crystal  space group  theory  remark  result
Mg2CdZn2S5  Imm2, #44  MACE-MPA-0 (machine-learned potential)  -  conventional cell volume (20 atoms) 450.5 Å³; volume per atom 22.53 Å³
Sr4Cu4BiSb3  Imm2, #44  r²SCAN  -  conventional cell volume 635.8 Å³; number of formula units Z 2
CaCdS2  P4/mmm, #123  r²SCAN  -  conventional cell volume (Z = 1) 86.88 Å³
MnPt4Zn3  Pmmm, #47  r2SCAN+rVV10  -  conventional cell volume 113.4 Å³; number of formula units Z 1
Cs2NaIrO4  I4/mmm  r²SCAN  -  conventional cell volume (16 atoms) 324.0 Å³
MgPtAl  P4/nmm, #129  r²SCAN  -  conventional cell volume (Z = 2) 105.0 Å³
Zn2Si2PAs3  C2, #5  PBEsol  -  conventional cell volume 329.6 Å³; number of formula units Z 2
MgHfBi  P4/nmm, #129  r2SCAN+SOC  -  conventional cell volume (6 atoms) 143.0 Å³; volume per atom 23.84 Å³
MgMn3Ni4  P4/mmm, #123  r²SCAN  -  conventional cell volume (Z = 1) 101.7 Å³
CsNaOsO4  I-4  r²SCAN  -  conventional cell volume 326.7 Å³; number of formula units Z 2; volume per atom 23.34 Å³
NiZrF6  R-3, #148  r2SCAN+U  -  conventional cell volume (hexagonal axes, Z = 3) 344.2 Å³
AuBiOSe  P4/nmm  rVV10  -  conventional cell volume 159.8 Å³; number of formula units Z 2; volume per atom 19.98 Å³
CaTi2Ir2  I4/mmm, #139  r²SCAN  -  conventional cell volume 193.8 Å³; number of atoms in the cell 10
Mg3ZnO4  Cm, #8  r²SCAN  -  conventional cell volume 188.8 Å³; number of formula units Z 2
K3CoMnS3  Pm  r²SCAN  -  conventional cell volume 205.9 Å³; number of atoms in the cell 8
TiCu  R-3m  EAM (force field)  doubtful: it relaxed to a cell whose proportions differ from the given one's by over 8%  conventional cell volume (hexagonal axes) 90.16 Å³; number of atoms in the cell 6; volume per atom 15.03 Å³
body-centered cubic Ni  -  rSCAN  -  conventional cell volume 20.98 Å³; number of atoms in the cell 2
Si2CGe  Pmm2, #25  PET-OMAD-S (machine-learned potential)  -  conventional cell volume 61.65 Å³; number of atoms in the cell 4
YRu4Sn6  I-42m, #121  r²SCAN  -  conventional cell volume (22 atoms) 462.7 Å³
Nb2MoRu  P4/mmm  r²SCAN  -  conventional cell volume (Z = 1) 64.91 Å³
Ru2AlP  P4/mmm, #123  SCAN  -  conventional cell volume (4 atoms) 50.37 Å³; volume per atom 12.59 Å³
Ca2MnRe3O16  Cm  PET-OMAD-S+D3(BJ) (machine-learned potential)  -  conventional cell volume (Z = 2) 659.0 Å³; volume per atom 14.98 Å³
Li2YO6I  R-3, #148  r²SCAN  -  conventional cell volume (hexagonal axes) 346.5 Å³; number of formula units Z 3; volume per atom 11.55 Å³
Ce2SeF4  R-3m, #166  r2SCAN+D4  -  conventional cell volume (hexagonal axes) 341.5 Å³; number of atoms in the cell 21; volume per atom 16.26 Å³
RbCu3I4  P2, #3  r2SCAN+rVV10  -  conventional cell volume (8 atoms) 263.4 Å³
rocksalt RbF  -  r²SCAN  -  conventional cell volume (Z = 4) 179.0 Å³
Ca15BeO16  F-43m, #216  r2SCAN0  -  conventional cell volume 1596 Å³; number of atoms in the cell 128
Y2Sc4Ni3C3  C2/c, #15  r²SCAN  -  conventional cell volume (Z = 4) 759.8 Å³
Hg2Mg2S3Se  P3m1, #156  SevenNet-l3i5 (machine-learned potential)  -  conventional cell volume 208.6 Å³; number of formula units Z 1
Re2WO9  P-3m1, #164  r²SCAN  -  conventional cell volume 161.4 Å³; number of atoms in the cell 12; volume per atom 13.45 Å³
LaCu4Ag8  I4/mmm  r²SCAN  -  conventional cell volume (26 atoms) 440.7 Å³
sodalite-type Ca4Al6O12S  I-43m, #217  r²SCAN  -  conventional cell volume 734.6 Å³; number of atoms in the cell 46